First-principles data

With HSE06, we obtain for IrRu4MoNb2 (space group P4/mmm) a density of states within about 0.2 eV of the Fermi energy of 0.753 states/eV per atom. With r2SCAN, we obtain for Tc5Si3 (space group I4/mcm) a real permittivity ε′ at 633 nm of 3.2 and an ε″(633 nm) of 24.